HZnOF (#62) by GGA-PBEsol => unit cell volume 149.7 Å³, number of atoms in the cell 16
Al₃SbAs₂ (#156) by GGA-PBE => unit cell volume (6 atoms) 154.2 Å³
Heusler AlHfNi₂ (#225) by GGA-PBE => unit cell volume (Z = 4) 226.4 Å³
orthorhombic SnTi₃ by PET-MAD-S 1.6 (machine-learned potential) => unit cell volume (Z = 4) 287.6 Å³, volume per atom 17.98 Å³
Ti₂Ni₆B (titanium nickel boride) (#225) by PET-OMat-S (machine-learned potential) => unit cell volume 407.8 Å³, number of atoms in the cell 36, volume per atom 11.33 Å³
Ti₂Ru₂Si (titanium ruthenium silicide) (#194) by r²SCAN => unit cell volume (Z = 6) 420.3 Å³
CuB₆S₂ (#12) by GGA-PBE => unit cell volume (Z = 4) 389.5 Å³, volume per atom 10.82 Å³
Cd3SSeTe (Imm2) by Stillinger-Weber (force field) => unit cell volume 343.7 Å³, number of formula units Z 2